At the r2SCAN+U level, cubic Ni2Sc2O7 [Fd-3m] shows a mean linear thermal expansion at 300 K of 7.5 ppm/K, a mean linear thermal expansion from 300 to 1000 K of 9.3 ppm/K, a fully quasi harmonic thermal expansion at 300 K of 7.8 ppm/K, a mean Gruneisen parameter at 300 K of 1.67, a thermal pressure at 300 K of 5.1 MPa/K and a zero point swelling of 0.87 % of volume. At the r²SCAN level, the defect chalcopyrite CdAl2Te4(100) surface shows a surface energy of 0.42 J/m2. According to r²SCAN, orthorhombic NiCu3Al2 [Cmmm] has a mean Bader charge (Ni) of -1.01 e, a mean Bader charge (Cu) of -0.72 e and a mean Bader charge (Al) of 1.59 e. According to r2SCAN with HSE06 band edges, a Pm_K center in rhombohedral K2Ge(IO3)6 [R-3] (remark: further charges may be stable) has a zero phonon line (hole capture at charge 0) of 2.62 eV, a relaxation energy (hole capture at charge 0) of 1.29 eV, a mean phonon energy (hole capture at charge 0) of 41 meV, a lower bound on the Huang Rhys factor (hole capture at charge 0) of 31.9, a classical barrier to nonradiative capture (hole capture at charge 0) of 0.34 eV and an emission peak if radiative (hole capture at charge 0) of 1.33 eV. At the HSE12 level, the orthorhombic Fr2Te3(110) surface [Cmc21] (thickness t = 6.9 Å) shows a surface electron affinity of 2.30 eV. According to r²SCAN, monoclinic CuAu3Zn [C2/c] has a resistivity times mean free path along worst axis of 11.3 ×10⁻¹⁶ Ω m². At the HSEsol level, Cr3N [P6322] shows a density of states within about 0.2 eV of the Fermi level of 0.625 states/eV per atom. At the r²SCAN level, tetragonal SrPd2P2 [I4/mmm] shows a rms displacement along one axis at 298 K (Sr) of 0.082 Å, a rms displacement along one axis at 298 K (Pd) of 0.109 Å and a rms displacement along one axis at 298 K (P) of 0.081 Å. At the HSE06 level, KU2Se6 [Pnma] shows a calculated least direct gap of 1.94 eV. At the r2SCAN+U level, tetragonal NaFeF6 [P42nm] shows a site moments (Fe) of 2.51 μB. According to r2SCAN+rVV10, triclinic MoSb2O6 [P-1] has a largest acousto-optic figure of merit for longitudinal sound of 78.10 10⁻¹⁵ s³/kg, a largest Brillouin figure n⁷p²/ρv of 2080.2 10⁻⁹ m² s/kg, a change of the mean refractive index with pressure of 29.90 10⁻³ per GPa and a largest stress-optic coefficient of 32.14 per TPa. According to r²SCAN, a random alloy of Nb2.25Hf0.75Si2 [P4/mbm] has a mixing energy of -22.7 meV/atom, an interaction parameter of -0.201 eV per shared site, a density of 8.12 g/cm³ and a volume above Vegard's law of -0.3 %. According to r²SCAN, monoclinic Ca2HfSnO6 [P21/c] (300 K) has a lattice thermal conductivity of 5.9 W/(m K), an isotopically pure lattice thermal conductivity of 5.9 W/(m K), a lattice thermal conductivity in 100 nm grains of 4.0 W/(m K), a lattice thermal diffusivity of 2.3 mm²/s, an isochoric heat capacity of 2.62 MJ/(m³ K) and a heat capacity weighted anharmonic linewidth percent of frequency of 2.0. According to r²SCAN, cubic MnCoRuGe [F-43m] has an interband ε2 (0.5 eV) of 17, an interband ε2 (0.75 eV) of 23, an interband ε2 (1 eV) of 18, an interband ε2 (1.25 eV) of 16, an interband ε2 (1.5 eV) of 18 and an interband ε2 (2 eV) of 24. At the r2SCAN+rVV10 level, monoclinic Cs2Pb2NpS6 [C2/m] shows a magnetic moment of 0.00 μB/atom. At the r²SCAN level, BaMnP2S8 [P-3] shows a shear modulus of 28.2 GPa, a Young's modulus of 66.9 GPa, a Poisson ratio of 0.19, a density of 3.27 g/cm³, a hydrostatic bulk modulus of 34.8 GPa and a universal anisotropy index of 0.49.